Calculated properties

Within r²SCAN+rVV10, Hg4ZnS4Se (space group R3m) is found to have a conventional cell volume (hexagonal axes, 30 atoms) of 748.0 Å³.
sinhalite (AlBMgO<sub>4</sub>) was studied in r2SCAN meta-GGA, where its unit cell volume (Z = 4) equals 232.7 Å³.
Ag<sub>5</sub>Mg<sub>4</sub>Zr (space group No. 123) was studied in DFT (PBEsol), where its unit-cell volume equals 179.9 Å³, its number of formula units Z equals 1 and its volume per atom equals 17.99 Å³.
CSi<sub>3</sub>Zr<sub>5</sub> (space group No. 193) was studied in r2SCAN meta-GGA, where its unit cell volume (Z = 2) equals 311.6 Å³.
Within DFT (PBEsol), PdPtSc<sub>2</sub> (space group No. 123) is found to have a cell volume V of 69.42 Å³, a number of formula units Z of 1 and a volume per atom of 17.36 Å³.
Within DFT (PBEsol), MgHg2Cd2Te5 (space group R3m) is found to have a cell volume V (hexagonal axes) of 2054 Å³ and a number of atoms in the cell of 60.
B<sub>2</sub>CSc (space group No. 65) was studied in r2SCAN meta-GGA, where its unit-cell volume (Z = 4) equals 149.8 Å³.
HfNNb<sub>2</sub> (space group No. 129) was studied in r2SCAN meta-GGA, where its volume of the unit cell equals 120.8 Å³, its number of atoms in the cell equals 8 and its volume per atom equals 15.09 Å³.
Cu<sub>2</sub>Te (space group No. 12) was studied in r²SCAN+D3(BJ), where its unit-cell volume equals 220.6 Å³, its number of atoms in the cell equals 12 and its volume per atom equals 18.38 Å³.
Li2Ac3Rh7 (space group R3m) was studied in r2SCAN meta-GGA, where its unit cell volume (hexagonal axes) equals 675.4 Å³ and its number of atoms in the cell equals 36.
InScO3 (space group R3) was studied in MACE-MPA-0 (machine-learned potential), where its conventional cell volume (hexagonal axes, 30 atoms) equals 400.4 Å³ and its volume per atom equals 13.35 Å³.
Within DFT (PBEsol), HfO<sub>8</sub>Si<sub>2</sub>Sn (space group No. 47) is found to have a volume of the unit cell (Z = 1) of 120.6 Å³.
Within HSE12s, Al<sub>6</sub>Co<sub>5</sub> (space group No. 71) is found to have a unit cell volume of 260.3 Å³, a number of atoms in the cell of 22 and a volume per atom of 11.83 Å³.
Within WC, MgO<sub>2</sub>Zn (space group No. 31) is found to have a volume of the unit cell of 95.55 Å³ and a number of atoms in the cell of 8.
Within r2SCAN meta-GGA, AlAs<sub>2</sub>Cu<sub>5</sub>KNi (space group No. 160) is found to have a volume of the unit cell (hexagonal axes, Z = 3) of 476.7 Å³.
Within r2SCAN meta-GGA, C<sub>2</sub>CaNa<sub>2</sub>O<sub>6</sub> (space group No. 1) is found to have a conventional cell volume of 133.3 Å³ and a number of atoms in the cell of 11.
Within r²SCAN+rVV10, Cl<sub>6</sub>CuPtTl (space group No. 149) is found to have a unit cell volume of 236.2 Å³, a number of atoms in the cell of 9 and a volume per atom of 26.25 Å³.
Within r²SCAN+U, Ni<sub>3</sub>O<sub>5</sub>V (space group No. 2) is found to have a unit cell volume (18 atoms) of 179.6 Å³.
MgAl3O (space group P21/m) was studied in r2SCAN meta-GGA, where its cell volume equals 156.5 Å³ and its number of formula units Z equals 2.
Within r2SCAN meta-GGA, O<sub>3</sub>Te (space group No. 63) is found to have a cell volume of 637.0 Å³ and a number of atoms in the cell of 48.
Within DFT (PBE), AuGaHf (space group No. 187) is found to have a cell volume V of 109.4 Å³ and a number of atoms in the cell of 6.
HfNpSe<sub>4</sub> (space group No. 74) was studied in r²SCAN+rVV10, where its cell volume V (24 atoms) equals 694.3 Å³.
BaO<sub>6</sub>SnSrTi (space group No. 216) was studied in MACE-MPA-0 (machine-learned potential), where its conventional cell volume (Z = 4) equals 535.2 Å³ and its volume per atom equals 13.38 Å³.
Within r²SCAN+rVV10, Bi2Al4O8(O2) (space group Pbam) is found to have a cell volume of 360.0 Å³ and a number of atoms in the cell of 32.